Co4Mn3Sn (space group No. 139)
functional: r2SCAN, harmonic
top of the phonon spectrum by r2SCAN: 307 cm⁻¹
lowest phonon among the waves that double the cell (negative if imaginary) by r2SCAN: 103 cm⁻¹
ratio of the lowest phonon gap's upper edge to its lower (1 if there is no gap) by r2SCAN: 1
harmonic heat capacity per volume at 298 K by r2SCAN: 3.064 MJ/(m³·K)

Au5Mg6 (space group No. 71)
functional: DFT-r2SCAN
remark: metallic, and in good metals electrons carry most of the heat
bulk over shear modulus: 2.53
longitudinal sound speed: 3.62 km/s
transverse sound speed: 1.84 km/s
mean sound speed: 2.06 km/s
Debye temperature: 232 K
minimum lattice thermal conductivity: 0.58 W/(m K)

Cs3Rb3Se4Te2 (space group No. 189)
functional: r2SCAN+rVV10
quadrupole coupling size (Rb): 5.54 MHz
highest NQR line (Rb): 3.03 MHz
field gradient Vzz (Te): 86.0 ×10²¹ V/m²
field gradient's asymmetry (Te): 0.00
field gradient Vzz (Se): 62.1 ×10²¹ V/m²
field gradient's asymmetry (Se): 0.00

AlRh4Sc2Zn (space group No. 123)
functional: DFT-r2SCAN
calculated band gap: 0.0 eV

AgBa2O4Sc (space group No. 123), holes
functional: r2SCAN + SOC
Seebeck coefficient at 600 K (doping 1e+18 per cm³): 723 μV/K
Seebeck coefficient at 600 K (doping 1e+19 per cm³): 526 μV/K
Seebeck coefficient at 600 K (doping 1e+20 per cm³): 338 μV/K
Seebeck coefficient at 600 K (doping 1e+21 per cm³): 188 μV/K

Al4As4GaSb (space group No. 44)
functional: PET-MAD-S 1.6+D3(BJ) (machine-learned potential)
lowest optical phonon at the zone centre (negative if imaginary): 58.32 cm⁻¹
mean lattice thermal conductivity at 300 K: 31.56 W/(m K)
mean lattice thermal conductivity at 300 K with a single isotope of each element: 31.96 W/(m K)

Mn2O6Sc (space group No. 162)
functional: r2SCAN+U
colour CIELAB (L*): 51
colour CIELAB (a*): -1
colour CIELAB (b*): -8
colour CIELAB (C*): 8

Lu2O4Pd (space group No. 64)
functional: r2SCAN shifted to the HSE06 gap
refractive index at 589 nm (along a): 2.08
refractive index at 589 nm (along b): 2.66
refractive index at 589 nm (along c): 2.66

N4TiZr3 (space group No. 166)
functional: DFT-r2SCAN
elastic constant (C11): 471 GPa
elastic constant (C12): 144 GPa
elastic constant (C13): 180 GPa
elastic constant (C33): 447 GPa
elastic constant (C44): 191 GPa
elastic constant (C14): -35.9 GPa

SbTe2 (space group No. 64)
functional: r2SCAN+rVV10
wavelength (dip in reflectance): 420 nm
reflectance (dip in reflectance): 57 %

pyrite-type PtSb2 (space group Pa-3), -2.25% biaxial strain in the (001) plane
functional: SevenNet-0 (machine-learned potential)
energy relative to the unstrained cell: 8.322 meV/atom
mean in-plane stress, positive in tension: -2.481 GPa

Sr3Al2 (space group Cmmm)
functional: DFT-r2SCAN
density: 2.74 g/cm³

S4SnSr3 (space group No. 25)
functional: r2SCAN and r2SCAN+rVV10
remark: signs depend on the cell's orientation
ions' part of the Pockels coefficient (r51): 55.0 pm/V
ions' part of the Pockels coefficient (r13): 2.31 pm/V
ions' part of the Pockels coefficient (r33): 11.0 pm/V
ions' part of the Pockels coefficient (r42): 0.51 pm/V
ions' part of the Pockels coefficient (r23): -0.08 pm/V

4H-silicon carbide, Si-B pair (SiC–BC)
functional: DFT-HSE06
binding energy (positive if they attract) (Fermi level at the valence band's top): 1.42 eV
binding energy (positive if they attract) (Fermi level at mid-gap): 0.04 eV
binding energy (positive if they attract) (Fermi level at the conduction band's bottom): 0.04 eV
binding energy (positive if they attract) (between neutral defects): 0.80 eV

Co4FeGa (space group No. 12)
functional: DFT-r2SCAN
magnetisation: 1.67 T
spin polarisation at Fermi level: -57 %

Ag2GaInSe4 (space group No. 82)
functional: SOGGA
volume: 26 Å³/atom

C10H8IN3NiO (space group No. 12)
functional: r2SCAN+rVV10
mean Bader basin volume (Ni): 13.5 Å³
mean Bader basin volume (C): 10.5 Å³
mean Bader basin volume (O): 17.9 Å³
mean Bader basin volume (N): 13.1 Å³
mean Bader basin volume (H): 6.5 Å³
mean Bader basin volume (I): 47.9 Å³

IrO4Y (space group No. 14)
functional: DFT-r2SCAN
remark: elastically unstable
density: 7.88 g/cm³

ZnZrF6 (space group P-31c), on the lattice of ZnTiF6
functional: DFT-HSE06
calculated smallest direct gap: 8.374 eV

Al14GaGe (space group No. 38)
functional: DFT-r2SCAN
elastic constant (C44): 27.3 GPa
elastic constant (C55): 22.0 GPa
elastic constant (C66): 22.3 GPa

C3CdMg2N6 (space group No. 12)
functional: DFT-PBEsol
electron effective mass: 1.05 m_e

LiNbCoAl (space group P42/mmc)
functional: DFT-PBEsol
magnetic moment: 0.1 μB/atom

ZrF4 (zirconium tetrafluoride) (space group No. 14), O incorporated on the F sublattice (OF), Wyckoff position 4e (0.01, 0.04, 0.71), at the chemical potential limit most favorable to the defect
functional: r2SCAN with HSE06 band edges
formation energy with Fermi level at valence band top (charge +2): -1.14 eV
formation energy with Fermi level at valence band top (charge 0): 1.82 eV
formation energy with Fermi level at valence band top (charge -1): 5.35 eV

Cs2I6O18Sn (space group No. 148)
functional: DFT-r2SCAN
mean on site force constant (Cs): 45 N/m
mean on site force constant (Sn): 403 N/m
mean on site force constant (I): 598 N/m
mean on site force constant (O): 216 N/m

Y3Zn (space group Cmcm)
functional: DFT-r2SCAN
field gradient Vzz (Zn): 5.17 ×10²¹ V/m²
field gradient's asymmetry (Zn): 0.06
quadrupole coupling size (Zn): 15.2 MHz
highest NQR line (Zn): 4.57 MHz

Ni(SCN)2 (nickel thiocyanate) (space group No. 12)
functional: r2SCAN+rVV10
formation energy: 0.1 eV/atom
expt.: formation enthalpy = 22.8 kcal/mol (298 K)

Co2As (dicobalt arsenide) (space group No. 225)
functional: DFT-r2SCAN
states at the Fermi level per eV per atom of its element (Co 3d): 0.64
states at the Fermi level per eV per atom of its element (As 4s): 0.023
states at the Fermi level per eV per atom of its element (As 4p): 0.12

GaC4N2H4I3 (space group No. 2)
functional: r2SCAN+rVV10
distance to the next valence band: 0.01 eV

BiScO3/NaTa0.75Nb0.25O3 heterojunction, (001) orientation, at the in-plane lattice constant of KTaO3
functional: a dielectric-dependent hybrid + SOC
remark: this method failed a lab check: barrier for electrons
electron barrier from the first layer into the second: -0.666 eV

FeCo3Al2 (space group P4/mmm), (100) surface, ending in half a plane of Co over FeAl2
functional: DFT-r2SCAN
tensile surface stress averaged over directions: 1.9 N/m

Cr5InSe8 (space group No. 216)
functional: DFT-r2SCAN
states at the Fermi level per eV per atom of its element (In 5s): 0.003
states at the Fermi level per eV per atom of its element (In 5p): 0.002
states at the Fermi level per eV per atom of its element (Cr 3d): 0.033
states at the Fermi level per eV per atom of its element (Se 4p): 0.014

CoH10N4O8S2 (space group No. 2)
functional: r2SCAN+U+rVV10
remark: One compound that might be among its lowest competing phases, Co9S8 (structure by analogy, space group C222, with 34 atoms in its primitive cell), went uncalculated, so the energy above the hull may be too low
energy above hull: 87 meV/atom